First-principles data

PrAgSn (No. 186), (10-12)-oriented surface; r²SCAN; r²SCAN ΔE_ads(H) -0.85 eV; r²SCAN ΔE_ads(Cl) -2.87 eV; E_ads(H) − E_ads(Cl) (r2SCAN) 2.03 eV